Calculations on rock-salt tantalum(IV) carbide (space group #225) with PBEsol yield a conventional cell volume (8 atoms) of 87.80 Å³ and a volume per atom of 10.98 Å³.
Calculations on tetragonal As2CrSnSr (space group #107) with r²SCAN yield a conventional cell volume of 237.9 Å³, a number of formula units Z of 2 and a volume per atom of 23.79 Å³.
Calculations on monoclinic Ge2Se3Sn (space group #8) with PET-OMAD-S (machine-learned potential) yield a conventional cell volume of 282.7 Å³ and a number of formula units Z of 2.
Calculations on tetragonal BaSSn (space group #129) with r²SCAN+rVV10 yield a conventional cell volume (6 atoms) of 195.1 Å³ and a volume per atom of 32.51 Å³.
With r²SCAN, we obtain for MgRuGa2 (space group P21/c) a conventional cell volume of 263.4 Å³, a number of atoms in the cell of 16 and a volume per atom of 16.46 Å³.
Calculations on Ga4Te5S (space group Pmm2) with r²SCAN+rVV10 yield a conventional cell volume (10 atoms) of 299.6 Å³ and a volume per atom of 29.96 Å³.
With PBEsol, we obtain for rhombohedral Co4Rh (space group #166) a conventional cell volume (hexagonal axes) of 168.9 Å³ and a number of formula units Z of 3.
With mBEEF, we obtain for cubic CuRuScZr (space group #216) a conventional cell volume (Z = 4) of 271.4 Å³ and a volume per atom of 16.96 Å³.
With HSEsol, we obtain for trigonal AgSmTe2 (space group #164) a conventional cell volume of 114.4 Å³ and a number of atoms in the cell of 4.
With revPBE, we obtain for rock-salt titanium(IV) carbide (space group #225) a conventional cell volume (8 atoms) of 82.22 Å³ and a volume per atom of 10.28 Å³.
Calculations on rhombohedral HgPbSSe (space group #160) with LDA yield a conventional cell volume (hexagonal axes, Z = 3) of 279.6 Å³ and a volume per atom of 23.30 Å³.
With AM05, we obtain for tetragonal BCaPd3 (space group #99) a conventional cell volume (5 atoms) of 76.03 Å³ and a volume per atom of 15.21 Å³.
With MACE-MPA-0 (machine-learned potential), we obtain for monoclinic Al2Co3NiPtTi3 (space group #8) a conventional cell volume (20 atoms) of 265.4 Å³.
Calculations on cubic BeSe4Zn3 (space group #215) with PET-OMAD-S+D3(BJ) (machine-learned potential) yield a conventional cell volume of 161.8 Å³, a number of formula units Z of 1 and a volume per atom of 20.22 Å³.
Calculations on RhCuAl2 (space group Fm-3m) with PET-OMat-S (machine-learned potential) yield a conventional cell volume of 215.2 Å³ and a number of formula units Z of 4.
Calculations on monoclinic CuLu3MgRh3Zn (space group #6) with PBEsol yield a conventional cell volume (Z = 1) of 160.3 Å³.
Calculations on tetragonal La5Mn3N8 (space group #123) with r²SCAN yield a conventional cell volume of 246.2 Å³, a number of atoms in the cell of 16 and a volume per atom of 15.39 Å³.
Calculations on rhombohedral S2Se3Zn5 (space group #166) with SevenNet-0 (machine-learned potential) yield a conventional cell volume (hexagonal axes, 30 atoms) of 547.9 Å³.
With PET-OMat-S (machine-learned potential), we obtain for trigonal As2Ga2InSb (space group #156) a conventional cell volume of 167.4 Å³ and a number of formula units Z of 1.
With PBEsol, we obtain for hexagonal CHfWZr (space group #187) a conventional cell volume of 128.2 Å³, a number of formula units Z of 2 and a volume per atom of 16.03 Å³.
Calculations on tetragonal MgO4Zn3 (space group #115) with PBEsol yield a conventional cell volume of 94.34 Å³ and a number of formula units Z of 1.
Calculations on Pb2SrTi3O9 (space group Amm2) with SevenNet-0 (machine-learned potential) yield a conventional cell volume of 382.1 Å³ and a number of atoms in the cell of 30.
Calculations on BaCrFeAs2 (space group I-4m2) with PBE yield a conventional cell volume (Z = 2) of 215.1 Å³.
With PET-MAD-S 1.6+D3(BJ) (machine-learned potential), we obtain for rhombohedral CaSrTe2 (space group #166) a conventional cell volume (hexagonal axes) of 411.2 Å³ and a number of atoms in the cell of 12.